Simulation summary

crystal	space group	case	functional	remark	minimum of the magnetic-ion character at the VBM and at the CBM (DMFT, 0 if gapless or if the gap is set by a wide band) [%]	electronic heat capacity coefficient by DMFT [mJ/(mol K²)]
CaRh	#221	double counting: fixed, bands: pbesol, kelvin: 600	PBEsol+DMFT at 600 K with a fixed double counting	-	0.00	3.18
La3Mg3Ni2	#12	-	r2SCAN+DMFT at 600 K with a fixed double counting	-	0.00	14.00
Sc3Fe3Si2B	#189	double counting: fixed, bands: pbesol, kelvin: 600	PBEsol+DMFT at 600 K with a fixed double counting	-	0.00	59.4
Gd3Ni8Sn4	P63mc	-	r2SCAN+DMFT at 600 K with a fixed double counting	-	0.00	40.4
Zr3Cu3C	#227	-	PBEsol+DMFT at 600 K with a fixed double counting	-	0.00	9.66
Ti2NbC3	#71	-	PBEsol+DMFT at 600 K with a fixed double counting	-	0.00	4.44
ErNiAl4	#63	-	r2SCAN+DMFT at 600 K with a fixed double counting	4f levels left out	0.00	3.90
Hf2TiC3	#164	-	r2SCAN+DMFT at 600 K with a fixed double counting	-	0.00	1.818